Calculated properties

formula & symmetry & method & result \\
\hline
orthorhombic CdHg$_{3}$ZnSe$_{5}$ & Imm2 & PET-MAD-S 1.6 (machine-learned potential) & volume of the unit cell 561.0 Å³; number of atoms in the cell 20 \\
orthorhombic Cd$_{2}$AuInTe$_{4}$ & Pmn2$_{1}$ & r2SCAN+rVV10 & unit cell volume (16 atoms) 538.6 Å³; volume per atom 33.66 Å³ \\
trigonal Mg$_{2}$Pd$_{3}$Sb & P$\bar{3}$m1 & PET-OMat-S (machine-learned potential) & unit-cell volume (12 atoms) 204.7 Å³ \\
monoclinic In$_{2}$Sc$_{3}$GaN$_{6}$ & Pm & LAK & cell volume V 141.8 Å³; number of atoms in the cell 12; volume per atom 11.82 Å³ \\